First-principles data

Q: What does r2SCAN with HSE06 band edges give for F on Se's site in Ga5P3Se3 (space group Pmm2) (site 1b at 0 0.5 0.26, in the growth that favours it most)?
A: The E_form at the VBM (q = +1) is 0.27 eV and the E_form at the VBM (q = -1) is 2.33 eV.

Q: What does r2SCAN with HSE06 band edges give for In on Zn's site in ZnCN2 (space group I-42d) (in equilibrium with the phases into which the crystal would decompose)?
A: The E_form at the VBM (q = +1) is -1.12 eV, the E_form at the VBM (q = 0) is 1.95 eV and the E_form at the VBM (q = -1) is 4.78 eV.

Task: estimate the r2SCAN+rVV10 with HSE06 band edges result for an O-site vacancy in Au2O7Se2 (space group Pba2) (Wyckoff 2a, (x, y, z) = (0, 0, 0.69), μ_i fixed by the compound's decomposition products).
Answer: E_form at the VBM (q = 0) 0.78 eV, E_form at the VBM (q = -1) 3.07 eV and E_form at the VBM (q = -2) 6.11 eV

Task: estimate the r2SCAN+rVV10 with HSE06 band edges result for a H interstitial defect in In2ZnTeSe3 (space group P1) (optimal growth conditions for forming the defect).
Answer: E_form at the VBM (q = +1) 0.58 eV and E_form at the VBM (q = -1) 3.17 eV

Task: estimate the r2SCAN with HSE06 band edges result for P-site S in HgP2 (space group Pna2_1) (4a position (0.01, 0.73, 0.15), optimal growth conditions for forming this defect).
Answer: E_form at the VBM (q = +1) -0.25 eV and E_form at the VBM (q = -1) 2.57 eV

Task: estimate the r2SCAN with HSE06 band edges result for Li on Sr's site in Sr6YAl(BO3)6 (space group R-3) (in the growth that favours it most) (remark: further charges may be stable).
Answer: E_form at the VBM (q = 0) 1.85 eV and E_form at the VBM (q = -1) 3.54 eV

Q: What does r2SCAN with HSE06 band edges give for Be-site Li in BeAg2GeS4 (space group I-4) (optimal growth conditions for forming the defect)?
A: The E_form at the VBM (q = 0) is 1.18 eV and the E_form at the VBM (q = -1) is 1.38 eV.

Q: What does r2SCAN+rVV10 with HSE06 band edges give for a H interstitial defect in BiAl2Sb (space group I-42d) (optimal growth conditions for forming the defect)?
A: The E_form at the VBM (q = +1) is 1.35 eV and the E_form at the VBM (q = -1) is 2.01 eV.

Q: What does r2SCAN+rVV10 with HSE06 band edges give for Br-site O in CuAlBr4 (cuprous aluminum tetrabromide) (space group P-42c) (μ_i fixed by the host's decomposition phases)?
A: The E_form at the VBM (q = +1) is 2.36 eV, the E_form at the VBM (q = 0) is 2.74 eV and the E_form at the VBM (q = -1) is 4.37 eV.

Task: estimate the r2SCAN with HSE06 band edges result for F on S's site in K2Ag4S3 (space group C2/m) (site 4i at 0.35 0 0.46, in the growth that favours it most) (remark: further charges may be stable).
Answer: E_form at the VBM (q = +1) 0.76 eV, E_form at the VBM (q = 0) 1.61 eV and E_form at the VBM (q = -1) 2.30 eV

Task: estimate the r2SCAN with HSE06 band edges result for O-site S in AuAsO4 (space group C2/c) (Wyckoff position 8f (0.02, 0.23, 0.07), chemical potentials set by the host's decomposition products).
Answer: E_form at the VBM (q = +2) 4.68 eV, E_form at the VBM (q = +1) 4.08 eV and E_form at the VBM (q = 0) 4.94 eV

Q: What does r2SCAN with HSE06 band edges give for Bi-site Pb in orthorhombic strontium bismuth tantalum oxide (space group Cmc2_1) (optimal growth conditions for forming the defect) (remark: further charges may be stable)?
A: The E_form at the VBM (q = -1) is 2.26 eV.

Q: What does r2SCAN+rVV10 with HSE06 band edges give for interstitial As in monoclinic As2Se3 (space group P21/c) (in the growth that favours it most) (remark: further charges may be stable)?
A: The E_form at the VBM (q = +3) is -0.07 eV, the E_form at the VBM (q = +2) is 0.29 eV and the E_form at the VBM (q = +1) is 0.79 eV.

Q: What does r2SCAN+rVV10 with HSE06 band edges give for Mg-site Al in CdMgTe2 (space group I-42d) (optimal growth conditions for forming the defect)?
A: The E_form at the VBM (q = +1) is -1.23 eV, the E_form at the VBM (q = 0) is 1.19 eV and the E_form at the VBM (q = -1) is 3.72 eV.

Q: What does r2SCAN with HSE06 band edges give for a La interstitial in Y3LaO6 (space group C2) (optimal growth conditions for forming the defect)?
A: The E_form at the VBM (q = +3) is -7.29 eV, the E_form at the VBM (q = +2) is -3.58 eV, the E_form at the VBM (q = +1) is 0.69 eV, the E_form at the VBM (q = 0) is 5.09 eV, the E_form at the VBM (q = -1) is 9.96 eV and the E_form at the VBM (q = -2) is 14.87 eV.

Task: estimate the r2SCAN with HSE06 band edges result for Ge-site As in rutile germanium(IV) oxide (optimal growth conditions for forming the defect) (remark: further charges may be stable).
Answer: E_form at the VBM (q = +1) -1.99 eV and E_form at the VBM (q = -1) 5.41 eV